DFT results

LiRuO2(100) [Pnnm], O termination above LiRu by r2SCAN => mean in-plane tensile surface stress -0.8 N/m